Tl2TaNbO6 (space group R3) by r2SCAN with independent particles and HSE06's gap, at long wavelengths -> static birefringence Δn (IPA) 0.037, n(0) (IPA) 1.98
orthorhombic SiAs2 by r2SCAN+D4 with independent particles and HSE06's gap, at long wavelengths -> static birefringence Δn (IPA) 0.211, n(0) (IPA) 3.23
La1 N4 Nb1 Sr2 (space group P-42_1c) by r2SCAN with independent particles and HSE06's gap, at long wavelengths -> static birefringence Δn (IPA) 0.210, n(0) (IPA) 2.54